formula; symmetry; functional; volume of the conventional unit cell [Å³]; number of formula units Z
Ti₂AgAl₃; P3m1, trigonal; MS0; 100.7; 1